DFT (PBE) predicts that alpha-quartz SiO2 in P3221 has a conventional cell volume of 120.8 Å³, a number of atoms in the cell of 9 and a volume per atom of 13.43 Å³.
r²SCAN+SOC predicts that the Ti-Hf-In compound Ti3HfIn2 in #123 has a volume of the unit cell of 116.2 Å³ and a number of formula units Z of 1.
DFT (r2SCAN) predicts that Ca2TiSiSe2O12 in #5 has a cell volume of 415.4 Å³ and a number of formula units Z of 2.
DFT (PBE) gives the Tb-Zr-Nb-Ga compound TbZr3NbGa3 in #12 a cell volume of 647.0 Å³, a number of atoms in the cell of 32 and a volume per atom of 20.22 Å³.